[r²SCAN] La₄CuZn (P4/mmm, no. 123), neutral La-on-Zn antisite defect, 24-site supercell: average displacement of first-nearest-neighbor atoms away from the defect site = 0.271 Å, greatest distance moved by any host atom = 0.271 Å
[rVV10] SnCl2 (C2/m), neutral Cl vacancy (site 1 of 3), 27-atom cell: average displacement of first-nearest-neighbor atoms away from the defect site = -0.306 Å, greatest distance moved by any host atom = 0.762 Å
[r²SCAN] SrCa₄Ag₂ (P2₁/m, no. 11), neutral Sr vacancy, 28-site supercell (remark: doubtful: the result may have an error that comes from the set-up or the analysis): average displacement of first-nearest-neighbor atoms away from the defect site = 0.220 Å
[r²SCAN] Ag₆Sn₅ (C2/m, no. 12), neutral Sn vacancy (4-fold site), 33-site supercell: average displacement of first-nearest-neighbor atoms away from the defect site = 0.062 Å, greatest distance moved by any host atom = 0.385 Å